r2SCAN+rVV10 with HSE06 band edges predicts that a Ga antisite on the Al site in cubic ordered Ga₀.₈₇₅Al₀.₁₂₅Sb (F4̄3m) (in the growth that favours it most) has a defect formation energy at the valence band maximum (q = 0) of -0.05 eV.

r2SCAN with HSE06 band edges predicts that Cl incorporated on the O sublattice in rhombohedral Ca₄NiO₆ (R3̄c) (in equilibrium with the phases into which the crystal would decompose) (remark: further charges may be stable) has a defect formation energy at the valence band maximum (q = 0) of 2.43 eV.

r2SCAN with HSE06 band edges predicts that the N vacancy in monoclinic ordered Sc₀.₂₅Al₀.₇₅N (Cm) (site 2a at 0.3 0 0.29, in the growth that favours it most) (remark: further charges may be stable) has a defect formation energy at the valence band maximum (q = -3) of 17.54 eV.

r2SCAN with HSE06 band edges predicts that the Sb vacancy in tetragonal ordered GaSb₀.₅P₀.₅ (I4̄2d) (in the growth that favours it most) (remark: further charges may be stable) has a defect formation energy at the valence band maximum (q = +3) of 2.24 eV, a defect formation energy at the valence band maximum (q = +2) of 2.30 eV, a defect formation energy at the valence band maximum (q = +1) of 2.20 eV, a defect formation energy at the valence band maximum (q = 0) of 2.91 eV, a defect formation energy at the valence band maximum (q = -1) of 3.53 eV and a defect formation energy at the valence band maximum (q = -2) of 4.75 eV.

r2SCAN+rVV10 with HSE06 band edges predicts that a native Te interstitial in monoclinic BiSbTe₃ (P2/m) (in the growth that favours it most) has a defect formation energy at the valence band maximum (q = -2) of 3.25 eV.

r2SCAN+rVV10 with HSE06 band edges predicts that S incorporated on the F sublattice in triclinic C₃₂H₂₂F₁₀N₂O₆ (P1̄) (site 2i at 0.26 0.74 0.56, in equilibrium with the phases into which the crystal would decompose) has a defect formation energy at the valence band maximum (q = +1) of -0.23 eV, a defect formation energy at the valence band maximum (q = 0) of 0.39 eV and a defect formation energy at the valence band maximum (q = -1) of 2.57 eV.

r2SCAN with HSE06 band edges predicts that the O vacancy in tetragonal Y₂Hf₂O₅Se₂ (I4/mmm) (site 8g at 0 0.5 0.1, in the growth that favours it most) (remark: further charges may be stable) has a defect formation energy at the valence band maximum (q = +2) of -1.09 eV, a defect formation energy at the valence band maximum (q = +1) of -0.29 eV and a defect formation energy at the valence band maximum (q = 0) of 1.09 eV.

r2SCAN with HSE06 band edges predicts that the Ag vacancy in tetragonal Ag₂MgGeO₄ (I4̄) (site 2c at 0 0.5 0.25, in equilibrium with the phases into which the crystal would decompose) (remark: further charges may be stable) has a defect formation energy at the valence band maximum (q = 0) of 1.10 eV and a defect formation energy at the valence band maximum (q = -1) of 2.13 eV.

r2SCAN+rVV10 with HSE06 band edges predicts that a native Te interstitial in tetragonal Al₂SiTe (I4̄2d) (in the growth that favours it most) has a defect formation energy at the valence band maximum (q = +2) of 2.20 eV, a defect formation energy at the valence band maximum (q = +1) of 2.85 eV, a defect formation energy at the valence band maximum (q = 0) of 3.11 eV, a defect formation energy at the valence band maximum (q = -1) of 4.79 eV and a defect formation energy at the valence band maximum (q = -2) of 5.99 eV.

r2SCAN with HSE06 band edges predicts that C incorporated on the O sublattice in triclinic Na₄GeO₄ (P1̄) (site 2i at 0.35 0.85 0.93, in the growth that favours it most) has a defect formation energy at the valence band maximum (q = +4) of -3.88 eV, a defect formation energy at the valence band maximum (q = +3) of -3.02 eV, a defect formation energy at the valence band maximum (q = +1) of 0.83 eV, a defect formation energy at the valence band maximum (q = 0) of 3.50 eV and a defect formation energy at the valence band maximum (q = -1) of 7.40 eV.

r2SCAN with HSE06 band edges predicts that Si incorporated on the Al sublattice in orthorhombic Al₅As₃S₃ (Pmm2) (site 1a at 0 0 0, in the growth that favours it most) has a defect formation energy at the valence band maximum (q = +1) of -0.71 eV and a defect formation energy at the valence band maximum (q = -1) of 3.52 eV.

r2SCAN with HSE06 band edges predicts that Tb on Sr's site in Sr2GeO4 (Fddd) (in the growth that favours it most) has a defect formation energy at the valence band maximum (q = +1) of -2.99 eV and a defect formation energy at the valence band maximum (q = -1) of 6.61 eV.